With r²SCAN, we obtain for Ti5Sb3N in No. 193 an ω_p of 2.02 eV, a Fermi-surface rms average of v_F of 1.90 ×10⁵ m/s, an electrical resistivity times electron MFP of 26.0 ×10⁻¹⁶ Ω m², a ħω_p,min of 1.54 eV, a maximum plasma frequency of 2.75 eV and a resistivity × MFP along the best axis of 15.3 ×10⁻¹⁶ Ω m².
With r²SCAN+rVV10, we obtain for TeSe in P212121 an E_above_hull of 83 meV/atom, a cohesive energy (E_coh) of 2.54 eV atom⁻¹, a density of 4.92 g/cm³ and a SOC-corrected formation energy of 0.066 eV atom⁻¹.
With PET-OMAD-S (machine-learned potential), we obtain for In4ZnN4S in No. 160 (+1% biaxial strain parallel to (0001)) (remark: without LO-TO splitting) a highest optical phonon frequency at Γ of 573 1/cm.
Calculations on ZnSnGePBi in No. 1 with PBEsol yield a theoretical electronic band gap of 0.00 eV.
Calculations on 8H-ZnS (pressure: 3 GPa) with r²SCAN yield a theoretical min. direct gap of 2.886 eV. Experiment gives ZnS (8H, P63mc) at ambient pressure a band gap of 3.83 eV.
Calculations on WCuO3 in No. 81 with r²SCAN yield a density of 7.24 g/cm³, a decomposition energy (negative if stable) of 67 meV/atom, a cohesive energy (E_coh) of 5.86 eV atom⁻¹ and a DOS at the Fermi level of 0.11 per eV per atom.
With HSE06 with spin–orbit coupling, we obtain for electron transport in BaNaSbS3 in No. 14 an absolute Seebeck coefficient S(T = 300 K) at doping level N = 1e+18 cm⁻³ of -548 uV/K, an absolute Seebeck coefficient S(T = 300 K) at doping level N = 1e+19 cm⁻³ of -350 uV/K, an absolute Seebeck coefficient S(T = 300 K) at doping level N = 1e+20 cm⁻³ of -160 uV/K and an absolute Seebeck coefficient S(T = 300 K) at doping level N = 1e+21 cm⁻³ of -42 uV/K.
With r²SCAN+rVV10 with HSE06 band edges, we obtain for a hexagonal NbGe2(10-10) contact on orthorhombic BaTiO3(010) (remark: this method failed a lab check: a barrier's change between two metals on one substrate) an electron Schottky barrier of 0.16 eV and a hole Schottky barrier of 3.35 eV.
Calculations on Ag5YTe4 in No. 13 with DD-r²SCANH with spin-orbit coupling yield a theoretical electronic band gap of 1.33 eV.
Calculations on Rh5Y2B2Sb in No. 127 with r²SCAN yield an average volume per atom of 14.8 Å³/atom.
Calculations on Sc2PtGa3 in Pmm2 with r²SCAN yield an ω_p of 4.45 eV, a Fermi-surface rms average of v_F of 5.30 ×10⁵ m/s, an electrical resistivity times electron MFP of 14.2 ×10⁻¹⁶ Ω m², a ħω_p,min of 2.74 eV, a maximum plasma frequency of 6.03 eV and a resistivity × MFP along the best axis of 8.19 ×10⁻¹⁶ Ω m².
Calculations on AuNi4La2P3 in No. 115 with r²SCAN yield an ε_2^inter(0.5 eV) of 46, an ε_2^inter(0.75 eV) of 26, an ε_2^inter(1 eV) of 22, an ε_2^inter(1.25 eV) of 25, an ε_2^inter(1.5 eV) of 21 and an ε_2^inter(2 eV) of 15.